Calculated properties

compound  space group  functional  remark  ratio of bulk modulus to shear modulus  longitudinal speed of sound [km s⁻¹]  speed of sound (transverse waves) [km s⁻¹]  mean acoustic wave velocity [km s⁻¹]  θ_Debye [K]  minimum lattice thermal conductivity κ_min [W/(m·K)]
V6PdAs  Pm-3, #200  r2SCAN meta-GGA  metallic, and in good metals electrons carry most of the heat  2.14  6.62  3.56  3.97  497  1.4
FePdGa2  P4/mmm, #123  r2SCAN meta-GGA  metallic, and in good metals electrons carry most of the heat  2.26  4.86  2.57  2.87  359  0.98
C14H12B2O4  P21/c  r2SCAN+rVV10  -  1.71  5.41  3.10  3.44  484  1.4
PtSeCl  P42/mmc, #131  r2SCAN meta-GGA  metallic, and in good metals electrons carry most of the heat  1.93  2.92  1.62  1.80  187  0.42
Cs3CoBr5  I4/mcm  r2SCAN+U+rVV10  -  1.72  2.47  1.41  1.57  139  0.26
In2CrVO6  R3, #146  r2SCAN+U  -  2.96  6.66  3.21  3.61  481  1.5
Y2W2C3  C2/m, #12  r2SCAN meta-GGA  metallic, and in good metals electrons carry most of the heat  1.52  5.98  3.54  3.92  476  1.2
rock-salt praseodymium monophosphide  -  r2SCAN+rVV10  metallic, and in good metals electrons carry most of the heat  1.49  5.35  3.19  3.53  354  0.74